Calculated properties

monoclinic Y2ScIrS6 in P2_1/c was studied in DFT-r2SCAN, where its unit cell volume equals 397.8 Å³, its number of formula units Z equals 2 and its volume per atom equals 19.89 Å³.

Within DFT-r2SCAN, monoclinic Sr2YReO6 in P2_1/c is found to have a unit cell volume (20 atoms) of 277.0 Å³.